r²SCAN run on Cs1 Pd1 Se1 [C2/m] finished: total magnetic moment = 0.00 μB/formula unit
WC run on L21 MnFe2Ge (remark: other calculations of this phase find no net moment) finished: total magnetic moment = 3.02 μB/formula unit